| formula | symmetry | theory | result |
|---|---|---|---|
| ZrTa3Ni2 | Fmm2, orthorhombic | r²SCAN | unsigned quadrupole coupling constant (QCC) of Ni 11.4 MHz; highest pure quadrupole resonance frequency of nickel 5.78 MHz |
| NiAuAl2 | P4/mmm, tetragonal | r²SCAN | unsigned quadrupole coupling constant (QCC) of Al 1.67 MHz; highest pure quadrupole resonance frequency of aluminum 0.500 MHz |
| Gd2Cu(SO4)2(TeO3)2 | P-1 | r²SCAN+U | unsigned quadrupole coupling constant (QCC) of S 3.10 MHz; highest pure quadrupole resonance frequency of sulfur 1.78 MHz |
| Y4Co2InGe4 | C2/m, monoclinic | r²SCAN | unsigned quadrupole coupling constant (QCC) of In 181 MHz; highest pure quadrupole resonance frequency of indium 29.6 MHz |
| ZnGa3Al2 | P-1, triclinic | r²SCAN | unsigned quadrupole coupling constant (QCC) of Al 3.09 MHz; highest pure quadrupole resonance frequency of aluminum 0.898 MHz |
| nickel arsenic sulfide | Pmn21, orthorhombic | r²SCAN | unsigned quadrupole coupling constant (QCC) of As 146 MHz; highest pure quadrupole resonance frequency of arsenic 73.2 MHz; Vzz at the S nucleus 8.32 ×10²¹ V/m²; S quadrupolar asymmetry parameter ηQ 0.67; unsigned quadrupole coupling constant (QCC) of S 14.0 MHz; highest pure quadrupole resonance frequency of sulfur 7.49 MHz |
| CuMgScSe3 | Cmcm | r²SCAN | unsigned quadrupole coupling constant (QCC) of Mg 2.95 MHz; highest pure quadrupole resonance frequency of magnesium 0.816 MHz; Vzz at the Sc nucleus 1.95 ×10²¹ V/m²; Sc quadrupolar asymmetry parameter ηQ 0.04; unsigned quadrupole coupling constant (QCC) of Sc 10.4 MHz; highest pure quadrupole resonance frequency of scandium 2.22 MHz |
| InBr2Cl | Cm | r²SCAN+rVV10 | unsigned quadrupole coupling constant (QCC) of Cl 24.7 MHz; highest pure quadrupole resonance frequency of chlorine 13.0 MHz |
| Rb2Hg2PdBr4Cl4 | C2/m, monoclinic | r²SCAN+rVV10 | unsigned quadrupole coupling constant (QCC) of Cl 31.8 MHz; highest pure quadrupole resonance frequency of chlorine 16.1 MHz |
| Ce(AsO4)Br | C2/m, monoclinic | r²SCAN | unsigned quadrupole coupling constant (QCC) of Br 105 MHz; highest pure quadrupole resonance frequency of bromine 53.2 MHz |
| UTcNi2 | P4/mmm, tetragonal | r²SCAN | unsigned quadrupole coupling constant (QCC) of Ni 19.4 MHz; highest pure quadrupole resonance frequency of nickel 9.78 MHz |
| Rb2MoO2F4 | Cmc21 | r²SCAN | unsigned quadrupole coupling constant (QCC) of O 3.57 MHz; highest pure quadrupole resonance frequency of oxygen 1.05 MHz |
| Sc3Pd5Zn | P63/mcm, hexagonal | r²SCAN | unsigned quadrupole coupling constant (QCC) of Zn 0.971 MHz; highest pure quadrupole resonance frequency of zinc 0.291 MHz |
| Sc5Ga2Bi | I4/mcm | r²SCAN | unsigned quadrupole coupling constant (QCC) of Bi 58.7 MHz; highest pure quadrupole resonance frequency of bismuth 9.79 MHz |
| Li2InAlTe4 | I-4, tetragonal | r²SCAN+rVV10 | unsigned quadrupole coupling constant (QCC) of Al 0.824 MHz; highest pure quadrupole resonance frequency of aluminum 0.247 MHz; Vzz at the Te nucleus -32.4 ×10²¹ V/m²; Te quadrupolar asymmetry parameter ηQ 0.82 |
| ZrI2Br | Cmcm, orthorhombic | r²SCAN+rVV10 | unsigned quadrupole coupling constant (QCC) of I 281 MHz; highest pure quadrupole resonance frequency of iodine 75.3 MHz; Vzz at the Br nucleus -9.74 ×10²¹ V/m²; Br quadrupolar asymmetry parameter ηQ 0.67; unsigned quadrupole coupling constant (QCC) of Br 72.7 MHz; highest pure quadrupole resonance frequency of bromine 39.0 MHz |
| Cs2Pr2ZrSe6 | C2/m, monoclinic | r²SCAN+rVV10 | unsigned quadrupole coupling constant (QCC) of Zr 3.72 MHz; highest pure quadrupole resonance frequency of zirconium 1.00 MHz |
| Nb2RuPd6 | C2/m, monoclinic | r²SCAN | unsigned quadrupole coupling constant (QCC) of Ru 89.6 MHz; highest pure quadrupole resonance frequency of ruthenium 26.8 MHz |
| BaLaAuSe3 | P21/m, monoclinic | r²SCAN+rVV10 | unsigned quadrupole coupling constant (QCC) of La 13.8 MHz; highest pure quadrupole resonance frequency of lanthanum 2.71 MHz |
| LaCoBN | P4/nmm, tetragonal | r²SCAN | unsigned quadrupole coupling constant (QCC) of Co 45.7 MHz; highest pure quadrupole resonance frequency of cobalt 9.80 MHz; Vzz at the B nucleus -1.12 ×10²¹ V/m²; B quadrupolar asymmetry parameter ηQ 0.00; unsigned quadrupole coupling constant (QCC) of B 1.10 MHz; highest pure quadrupole resonance frequency of boron 0.550 MHz |
| titanium oxyfluoride | P4/mmm, tetragonal | r²SCAN | unsigned quadrupole coupling constant (QCC) of O 0.461 MHz; highest pure quadrupole resonance frequency of oxygen 0.138 MHz; Vzz at the F nucleus 10.5 ×10²¹ V/m²; F quadrupolar asymmetry parameter ηQ 0.55 |
| Mn2MoGa | P4/mmm, tetragonal | r²SCAN | unsigned quadrupole coupling constant (QCC) of Mo 3.03 MHz; highest pure quadrupole resonance frequency of molybdenum 0.910 MHz; Vzz at the Ga nucleus -6.76 ×10²¹ V/m²; Ga quadrupolar asymmetry parameter ηQ 0.00; unsigned quadrupole coupling constant (QCC) of Ga 27.9 MHz; highest pure quadrupole resonance frequency of gallium 14.0 MHz |
| RbCuFe2Cl8 | C2/m | r²SCAN+U+rVV10 | unsigned quadrupole coupling constant (QCC) of Cu 8.13 MHz; highest pure quadrupole resonance frequency of copper 4.21 MHz; Vzz at the Fe nucleus -2.39 ×10²¹ V/m²; Fe quadrupolar asymmetry parameter ηQ 0.27 |
| TaNbO5 | Pnma, orthorhombic | r²SCAN | unsigned quadrupole coupling constant (QCC) of Nb 11.6 MHz; highest pure quadrupole resonance frequency of niobium 1.90 MHz |
| BaMgGa | P-62m | r²SCAN | unsigned quadrupole coupling constant (QCC) of Mg 0.479 MHz; highest pure quadrupole resonance frequency of magnesium 0.144 MHz |
| spinel zinc manganite | - | r²SCAN+U | unsigned quadrupole coupling constant (QCC) of Mn 13.7 MHz; highest pure quadrupole resonance frequency of manganese 4.02 MHz; Vzz at the O nucleus -3.62 ×10²¹ V/m²; O quadrupolar asymmetry parameter ηQ 0.57; unsigned quadrupole coupling constant (QCC) of O 2.24 MHz; highest pure quadrupole resonance frequency of oxygen 0.637 MHz |
| PdCrO2 delafossite | - | r²SCAN+U | unsigned quadrupole coupling constant (QCC) of O 3.11 MHz; highest pure quadrupole resonance frequency of oxygen 0.931 MHz |
| LaCu2InSi | P4/nmm, tetragonal | r²SCAN | unsigned quadrupole coupling constant (QCC) of In 163 MHz; highest pure quadrupole resonance frequency of indium 27.2 MHz; Vzz at the Si nucleus 0.48 ×10²¹ V/m²; Si quadrupolar asymmetry parameter ηQ 0.00 |
| CaPd3Ga2 | P6/mmm, hexagonal | r²SCAN | unsigned quadrupole coupling constant (QCC) of Pd 98.9 MHz; highest pure quadrupole resonance frequency of palladium 29.6 MHz; Vzz at the Ga nucleus -7.88 ×10²¹ V/m²; Ga quadrupolar asymmetry parameter ηQ 0.00; unsigned quadrupole coupling constant (QCC) of Ga 32.6 MHz; highest pure quadrupole resonance frequency of gallium 16.3 MHz |
| BaBi2F8 | C2/m, monoclinic | r²SCAN | unsigned quadrupole coupling constant (QCC) of Bi 69.0 MHz; highest pure quadrupole resonance frequency of bismuth 11.5 MHz |
| EuAl2S4 | Cccm | r²SCAN | unsigned quadrupole coupling constant (QCC) of Al 4.63 MHz; highest pure quadrupole resonance frequency of aluminum 1.37 MHz |
| magnesium hexafluoroarsenate | P-1, triclinic | r²SCAN+rVV10 | unsigned quadrupole coupling constant (QCC) of As 26.8 MHz; highest pure quadrupole resonance frequency of arsenic 13.5 MHz |